DFT results

## V2CrCo (space group P4/mmm), (110) surface, 6.1 Å film
PBEsol+DMFT results
electronic heat capacity coefficient γ: 31.836 mJ/(mol K²)

## Cr4Al2SiC (space group P-6m2, hexagonal)
PBEsol+DMFT results
electronic heat capacity coefficient γ: 38.784 mJ/(mol K²)

## hafnium nickel nitride Hf2NiN (space group Cmcm, orthorhombic)
r2SCAN results
energy above hull: 74 meV/atom
cohesive energy: 6.68 eV/atom
states at Fermi level: 0.44 per eV per atom
unenhanced Sommerfeld coefficient: 4.16 mJ/(mol K²)
density: 12.88 g/cm³
formation energy with spin-orbit coupling: -1.143 eV/atom

## CaLa2AlN (space group P4/mmm)
r²SCAN+rVV10 results
energy above hull: 0.0 meV/atom
cohesive energy: 4.71 eV/atom
states at Fermi level: 0.34 per eV per atom
unenhanced Sommerfeld coefficient: 4.05 mJ/(mol K²)
density: 4.71 g/cm³

## CaAu6Sn2 (space group P4/mmm)
r2SCAN results
energy above hull: 122 meV/atom
cohesive energy: 3.46 eV/atom
states at Fermi level: 0.29 per eV per atom
unenhanced Sommerfeld coefficient: 6.21 mJ/(mol K²)
density: 12.46 g/cm³
formation energy with spin-orbit coupling: -0.219 eV/atom

## Ti2Ta3Ge3 (space group P63/mcm)
r2SCAN results
energy above hull: 30 meV/atom
cohesive energy: 6.13 eV/atom
states at Fermi level: 0.87 per eV per atom
unenhanced Sommerfeld coefficient: 16.48 mJ/(mol K²)
density: 11.06 g/cm³
formation energy with spin-orbit coupling: -0.531 eV/atom

## intermetallic LaPd4Pt (space group Cmmm, orthorhombic)
r2SCAN results
energy above hull: 0.0 meV/atom
cohesive energy: 4.99 eV/atom
states at Fermi level: 0.77 per eV per atom
unenhanced Sommerfeld coefficient: 10.92 mJ/(mol K²)
density: 11.4 g/cm³
formation energy with spin-orbit coupling: -0.651 eV/atom

## VSn3SSe7 (space group P3m1, trigonal)
PBEsol+DMFT results
electronic heat capacity coefficient γ: 56.12 mJ/(mol K²)

## potassium tantalum sulfide K3TaS4 (space group Pnma, orthorhombic)
r²SCAN+rVV10 results
vibrational entropy (50 K): 47.2 J/(mol K)
vibrational entropy (100 K): 120.8 J/(mol K)
vibrational entropy (200 K): 228.0 J/(mol K)
vibrational entropy (298 K): 299.2 J/(mol K)
vibrational entropy (600 K): 432.8 J/(mol K)
vibrational entropy (1000 K): 533.6 J/(mol K)

## strontium hafnium cobalt phosphide SrHf2CoP4 (space group C2/m, monoclinic)
PET-OMat, harmonic, on a structure that the potential relaxed and DFT didn't results
ratio of the lowest phonon gap's upper edge to its lower (1 if there is no gap) by a learned potential: 1.33
zero-point energy by a learned potential: 38.4 meV per atom
vibrational entropy at 298 K by a learned potential: 244.0 J/(mol K)

## intermetallic Sr5Pt2Au (space group I4/mcm, tetragonal)
r2SCAN results
energy above hull: 0.0 meV/atom
cohesive energy: 3.71 eV/atom
states at Fermi level: 0.58 per eV per atom
unenhanced Sommerfeld coefficient: 10.96 mJ/(mol K²)
density: 6.80 g/cm³
formation energy with spin-orbit coupling: -0.714 eV/atom

## ordered TiTe0.5Se0.5 (space group P21/c, monoclinic)
r2SCAN results
energy above hull: 38 meV/atom
cohesive energy: 4.55 eV/atom
states at Fermi level: 0.56 per eV per atom
unenhanced Sommerfeld coefficient: 2.66 mJ/(mol K²)
density: 6.21 g/cm³
formation energy with spin-orbit coupling: -1.008 eV/atom